DFT results

Hole transport in rhombohedral NaTbS2 [R-3m] was studied in DFT-HSE06, where its absolute Seebeck coefficient S(T = 900 K) at doping level N = 1e+18 cm⁻³ equals 773 uV/K, its absolute Seebeck coefficient S(T = 900 K) at doping level N = 1e+19 cm⁻³ equals 575 uV/K, its absolute Seebeck coefficient S(T = 900 K) at doping level N = 1e+20 cm⁻³ equals 378 uV/K and its absolute Seebeck coefficient S(T = 900 K) at doping level N = 1e+21 cm⁻³ equals 189 uV/K.